Computed values

| crystal | space group | functional | remark | volume of the conventional unit cell [Å³] | number of atoms in the cell | volume per atom [Å³] |
|---|---|---|---|---|---|---|
| tetragonal Nb₃FeRh₂ | P4/mmm, tetragonal | HSE06 | doubtful | 92.50 | 6 | 15.42 |